1. erlichmanite (osmium disulfide) (OsS2): PBEsol lowest ω_opt(Γ) (< 0 if imaginary) 142.2 cm-1, mean coefficient of linear thermal expansion at T = 300 K 5.384 ppm/K, average Grüneisen parameter at 300 K 1.531, isobaric heat capacity at 300 K 62.52 J/(mol K), entropy at 298.15 K 60.30 J/(mol K) [expt.: heat capacity = 14.861 cal/(mol K) (298 K), standard entropy = 13 cal/(mol K) (298 K)]